Computed values

Q: What does r2SCAN give for Cu9BaSi4 in I4/mcm?
A: The mean imaginary dielectric constant ε₂ due to interband transitions at wavelengths of 800 to 2500 nm is 40.

Task: estimate the r2SCAN result for Y2BC2 in I4/mmm.
Answer: mean imaginary dielectric constant ε₂ due to interband transitions at wavelengths of 800 to 2500 nm 8.4